Simulation summary

The Mössbauer hyperfine parameters of 119Sn in Sn3Pd12Sb (P4/mmm) was studied in r2SCAN meta-GGA, where its average Mössbauer isomer shift (IS) referenced to CaSnO3 or SnO2 equals 1.69 mm/s.